{"compound": "Bi2Ge3S6", "space_group": "C2/m", "system": "holes", "method": "HSE06+SOC", "Seebeck coefficient at 600 K and a carrier concentration of 1e+18 cm⁻³ [uV/K]": 212, "Seebeck coefficient at 600 K and a carrier concentration of 1e+19 cm⁻³ [uV/K]": 340, "Seebeck coefficient at 600 K and a carrier concentration of 1e+20 cm⁻³ [uV/K]": 188, "Seebeck coefficient at 600 K and a carrier concentration of 1e+21 cm⁻³ [uV/K]": 54}
{"compound": "Ca2Al2O5", "space_group": "Ima2", "system": "(211) surface", "method": "r2SCAN", "surface formation energy [J/m2]": 1.60}
{"compound": "NbIr3 on ZnSe(001)", "method": "r2SCAN", "interface energy E_int [J/m2]": 1.64}
{"compound": "monoclinic CuMnInTe3", "space_group": "#8", "system": "(010) surface plane, CuMnInTe3 termination above CuMnInTe3, from the bulk band edges", "method": "HSE06", "surface ionisation energy [eV]": 5.41}